formula & space group & theory & cell volume (hexagonal axes, Z = 3) [Å³] \\
\hline
rhombohedral Hg4Mg3Se2Te5 & R3m & GGA-PBEsol & 1349 \\